Q: What does r2SCAN+rVV10 give for C9H8Br2O3 (P21)?
A: The bulk modulus is 16 GPa.

Task: estimate the r2SCAN result for monoclinic Au7In2SnSb2 (C2/m).
Answer: interband ε2 (0.5 eV) 101, interband ε2 (0.75 eV) 68, interband ε2 (1 eV) 47, interband ε2 (1.25 eV) 37, interband ε2 (1.5 eV) 33 and interband ε2 (2 eV) 21